Simulation summary

With HSE, we obtain for TlSe-type InTlTe<sub>2</sub> a computed smallest valence-to-conduction band separation at the same k-point of 1.10 eV. With HSE, we obtain for Cu<sub>2</sub>LiPS<sub>4</sub> [#7] a computed smallest valence-to-conduction band separation at the same k-point of 2.83 eV. Calculations on NaB3P [P-3m1] with HSE yield a computed smallest valence-to-conduction band separation at the same k-point of 3.87 eV, a mass density of 2.15 g/cc and an E<sub>hull</sub> (compound itself excluded from the hull) of 120 meV per atom. With HSE, we obtain for SrMg2WN4 [I-42m] a computed smallest valence-to-conduction band separation at the same k-point of 4.10 eV. Calculations on Mg<sub>3</sub>Ca<sub>4</sub>H<sub>14</sub> [#189] with HSE yield a computed smallest valence-to-conduction band separation at the same k-point of 4.29 eV. With r2SCAN+U, we obtain for Co<sub>2</sub>Mg<sub>5</sub>O<sub>8</sub> [#71] a computed smallest valence-to-conduction band separation at the same k-point of 1.45 eV. With HSE, we obtain for Au<sub>3</sub>CsSe<sub>2</sub> [#164] a computed smallest valence-to-conduction band separation at the same k-point of 3.35 eV, a mass density of 7.09 g/cc and an E<sub>hull</sub> (compound itself excluded from the hull) of -58 meV per atom. With HSE, we obtain for AcKSiSe<sub>4</sub> [#4] a computed smallest valence-to-conduction band separation at the same k-point of 3.16 eV. Calculations on CdBrCl [#156] with HSE yield a computed smallest valence-to-conduction band separation at the same k-point of 4.27 eV. With HSE06+D3, we obtain for AlOF [#63] a computed smallest valence-to-conduction band separation at the same k-point of 7.61 eV, a mass density of 3.26 g/cc and an E<sub>hull</sub> (compound itself excluded from the hull) of 95 meV per atom. Calculations on CuRbH<sub>2</sub> [#166] with r²SCAN yield a computed smallest valence-to-conduction band separation at the same k-point of 2.45 eV. With HSE, we obtain for ZnAl2SnAs4 [I-4] a computed smallest valence-to-conduction band separation at the same k-point of 1.50 eV. With HSE, we obtain for HgAg<sub>2</sub>P<sub>2</sub> [#63] a computed smallest valence-to-conduction band separation at the same k-point of 0.61 eV. With r²SCAN, we obtain for KTcO<sub>5</sub>P [#91] a computed smallest valence-to-conduction band separation at the same k-point of 1.94 eV. With r2SCANh, we obtain for BiBrHfO<sub>3</sub> [C2/m] a computed smallest valence-to-conduction band separation at the same k-point of 4.17 eV, a mass density of 7.82 g/cc and an E<sub>hull</sub> (compound itself excluded from the hull) of 68 meV per atom. With r2SCANh, we obtain for TaCd<sub>2</sub>LuO<sub>6</sub> [#146] a computed smallest valence-to-conduction band separation at the same k-point of 4.46 eV and a mass density of 8.60 g/cc. With r2SCAN+U, we obtain for orthorhombic CrBiO<sub>3</sub> a computed smallest valence-to-conduction band separation at the same k-point of 2.70 eV. Calculations on VIrO<sub>4</sub> [#4] with HSE yield a computed smallest valence-to-conduction band separation at the same k-point of 0.66 eV. With HSE, we obtain for PdLiNaO<sub>2</sub> [#44] a computed smallest valence-to-conduction band separation at the same k-point of 3.85 eV. With HSE, we obtain for PtO<sub>2</sub> [#186] a computed smallest valence-to-conduction band separation at the same k-point of 3.65 eV. As measured, In2S3 (β, tetragonal, spinel type, I41/amd) has a smallest direct gap of 2.03 eV. With HSE, we obtain for In<sub>2</sub>S<sub>3</sub> [#160] a computed smallest valence-to-conduction band separation at the same k-point of 2.08 eV. With r2SCAN+U, we obtain for PbMn(BO3)2 [R-3] a computed smallest valence-to-conduction band separation at the same k-point of 0.92 eV. With HSE, we obtain for MnLi<sub>2</sub>N<sub>2</sub> [#82] a computed smallest valence-to-conduction band separation at the same k-point of 1.62 eV. With r2SCAN+rVV10, we obtain for NiRb<sub>2</sub>Br<sub>6</sub> [#139] a computed smallest valence-to-conduction band separation at the same k-point of 0.44 eV. Calculations on cubic CsHgCl3 [Pm-3m] with HSE yield a computed smallest valence-to-conduction band separation at the same k-point of 1.92 eV and a computed fundamental gap including spin–orbit effects of 0.46 eV. Calculations on HAsO2 [Pca21] with HSE yield a computed smallest valence-to-conduction band separation at the same k-point of 5.00 eV. Calculations on Tl2VO3 [I4mm] with r2SCAN+rVV10 yield a computed smallest valence-to-conduction band separation at the same k-point of 0.06 eV. Calculations on FePO<sub>4</sub>·H<sub>2</sub>O [#15] with r2SCAN+U yield a computed smallest valence-to-conduction band separation at the same k-point of 2.34 eV. Calculations on Pt<sub>2</sub>Xe<sub>3</sub>F<sub>14</sub> [#1] with r2SCAN+D4 yield a computed smallest valence-to-conduction band separation at the same k-point of 1.34 eV. Calculations on Li<sub>6</sub>AsI<sub>3</sub> [#186] with HSE yield a computed smallest valence-to-conduction band separation at the same k-point of 2.70 eV. Calculations on Ga<sub>2</sub>LiSbSe<sub>2</sub> [#119] with HSE yield a computed smallest valence-to-conduction band separation at the same k-point of 0.90 eV. With r²SCAN, we obtain for Cu<sub>2</sub>NaO<sub>2</sub> [#62] a computed smallest valence-to-conduction band separation at the same k-point of 1.13 eV.